## cristobalite-type boron arsenate
PET-OMAD-S (machine-learned potential) results
volume of the conventional unit cell (12 atoms): 139.5 Å³

## tetragonal MgMnAu4 [P4/mmm]
r²SCAN results
volume of the conventional unit cell: 103.0 Å³
number of atoms in the cell: 6
volume per atom: 17.17 Å³

## SbI3 [R-3]
HSE06+D3 results
volume of the conventional unit cell (hexagonal axes): 928.1 Å³
number of formula units Z: 6

## L12 FeNi3 [Pm-3m]
AM05 results
volume of the conventional unit cell: 42.36 Å³
number of atoms in the cell: 4